First-principles data

formula; space group; method; spectral width of the indefinite-permittivity range [eV]; ⟨ε_2^inter⟩ (800–2500 nm)
Mg2Ag3Ga2; Immm; r2SCAN; 0.00; 49
Ir3Zn2Ga2; #166; r2SCAN; 0.00; 44
La2CuGa; #59; r2SCAN; 0.00; 43
Sr2PtGa3; #194; r2SCAN; 0.00; 34